[r²SCAN] LiBaUN3 (space group P2_1/m): number of 5p electrons per barium atom in filled states = 5.9, centroid of the occupied Ba 5p PDOS (E_VBM = 0) = -12.71 eV, number of 6d electrons per uranium atom in filled states = 2.1, centroid of the occupied U 6d PDOS (E_VBM = 0) = -3.03 eV, number of 5f electrons per uranium atom in filled states = 2.7, centroid of the occupied U 5f PDOS (E_VBM = 0) = -1.64 eV
[r2SCAN+rVV10] C10H10ClFN2OS (space group P-1): number of 2p electrons per fluorine atom in filled states = 5.3, centroid of the occupied F 2p PDOS (E_VBM = 0) = -6.03 eV